Within r²SCAN+U, Mo2O3 [#182] is found to have a ΔHf of -1.8 eV per atom.

AlGaTe3 [Imm2] (1 + 1 superlattice) was studied in HSE06, where its ΔHf equals -0.5 eV per atom.

In2Ti6O [#123] was studied in MS-B86bl, where its ΔHf equals -0.7 eV per atom.

Within r2SCAN, ZnCu2Ni9 [#123] is found to have a ΔHf of 0.0 eV per atom.

ZrRu2Si2 [I4/mmm] was studied in r²SCAN+SOC, where its ΔHf equals -0.8 eV per atom.

Within r²SCAN+rVV10, KGeH [#11] is found to have a ΔHf of -0.2 eV per atom.

Within HSE06, Ga2PtRh3 [#164] is found to have a ΔHf of -0.6 eV per atom.

Within r²SCAN+U, Na2CuMnO4 [P2/m] is found to have a ΔHf of -1.6 eV per atom.

Within PBEsol, Rh4LiGaGe2 [P4/mmm] is found to have a ΔHf of -0.6 eV per atom.

Within r²SCAN+rVV10, SbPoBr [P3m1] is found to have a ΔHf of -0.4 eV per atom.

GeSn3TeSe3 [#74] (Imma order with 42% unlike pairs) was studied in PBEsol, where its ΔHf equals -0.3 eV per atom.

Within r²SCAN+D3(BJ), CaAg2SiSe4 [I222] is found to have a ΔHf of -0.8 eV per atom.